First-principles data

At the r2SCAN level, PdIn/InGaP2 (001) shows a specific interfacial energy of 0.757 J m⁻².